DFT results

r2SCAN+rVV10 gives K2PbBi2 (C2/m) a unit cell volume (Z = 4) of 756.0 Å³.
PET-OMat-S (machine-learned potential) gives BiSn2SbTe5 (Cm, No. 8) a unit cell volume (18 atoms) of 642.3 Å³ and a volume per atom of 35.69 Å³.
r2SCAN gives CuPdYCa (Amm2, No. 38) a unit cell volume (8 atoms) of 181.1 Å³ and a volume per atom of 22.64 Å³.
r2SCAN gives Al2NiZr3C (Fd-3m, No. 227) a unit cell volume of 1780 Å³ and a number of atoms in the cell of 112.
HISS+SOC predicts that Sc2Y (R-3m, No. 166) has a unit cell volume (hexagonal axes) of 257.0 Å³, a number of atoms in the cell of 9 and a volume per atom of 28.55 Å³.
HSE06 gives ZrK2Br5Cl (I4mm, No. 107) a unit cell volume of 611.0 Å³ and a number of formula units Z of 2.
PBEsol predicts that GaAlNi3Ti (Pmm2, No. 25) has a unit cell volume (6 atoms) of 73.27 Å³ and a volume per atom of 12.21 Å³.
r2SCAN predicts that MgSiSb2 (I-42d, No. 122) has a unit cell volume (Z = 4) of 483.2 Å³.